Simulation summary

SrRh2 (Fd-3m) by r2SCAN -> net magnetization 0.17 Bohr magnetons per atom
I2O5 (P21/c) by r2SCAN -> net magnetization 0.00 Bohr magnetons per atom
barium nickel tungstate (P-3m1) by r²SCAN+U -> net magnetization 0.00 Bohr magnetons per atom
In2P2O7 (R-3) by r²SCAN+U -> net magnetization 0.00 Bohr magnetons per atom
Re2CaO7 (Cmc2_1) by r2SCAN -> net magnetization 0.00 Bohr magnetons per atom
ZnSrSi2O6 (C2/c) by PBE -> net magnetization 0.00 Bohr magnetons per atom
KSbN2 (R-3m) by r2SCAN -> net magnetization 0.00 Bohr magnetons per atom
Ga5BeTe6 (Cm) by r2SCAN -> net magnetization 0.00 Bohr magnetons per atom
InCu5Ti2 (R-3m) by r2SCAN -> net magnetization 0.00 Bohr magnetons per atom
ScCuS2 (P-3m1) by r2SCAN -> net magnetization 0.00 Bohr magnetons per atom
TaPaRb2Se6 (Fm-3m) by r²SCAN+rVV10 -> net magnetization 0.00 Bohr magnetons per atom
TaHf2LuO8 (Fmm2) by r2SCAN -> net magnetization 0.00 Bohr magnetons per atom